HSE06 with spin–orbit coupling predicts that holes in the valence band of potassium chloroplatinite (P4/mmm) has a highest power factor over relaxation time (300 K) of 18 ×10¹⁰ W/(m K² s), a highest power factor over relaxation time (600 K) of 22 ×10¹⁰ W/(m K² s) and a highest power factor over relaxation time (900 K) of 21 ×10¹⁰ W/(m K² s). HSE06 with spin–orbit coupling predicts that holes in the valence band of hexagonal zinc(II) sulfide has a highest power factor over relaxation time (with a coefficient of at least 100 microvolt per K, 300 K) of 9.2 ×10¹⁰ W/(m K² s). HSE06 with spin–orbit coupling predicts that CB electrons in GaInSe3TeZn (P1) has a highest power factor over relaxation time (with a coefficient of at least 100 microvolt per K, 300 K) of 1.7 ×10¹⁰ W/(m K² s), a highest power factor over relaxation time (with a coefficient of at least 100 microvolt per K, 600 K) of 5.8 ×10¹⁰ W/(m K² s) and a highest power factor over relaxation time (with a coefficient of at least 100 microvolt per K, 900 K) of 17 ×10¹⁰ W/(m K² s). r²SCAN with spin–orbit coupling predicts that holes in the valence band of BiCuS4Sn (Imma) (remark: The undoped crystal's own electrons and holes change the coefficient by 10 μV/K or more up to 10²⁰ per cm³ at 300 K, up to 10²⁰ at 600 K and up to 10²¹ at 900 K, and the second set's often at heavier doping and lower temperature too. Those values, of which some even have their sign reversed, hang on the overlap, and on giving electrons and holes the same relaxation time. r2SCAN can close a real gap. HSE06 gives these bands a gap of 0.29 eV) has a highest power factor over relaxation time (300 K) of 15 ×10¹⁰ W/(m K² s), a highest power factor over relaxation time (600 K) of 23 ×10¹⁰ W/(m K² s) and a highest power factor over relaxation time (900 K) of 22 ×10¹⁰ W/(m K² s).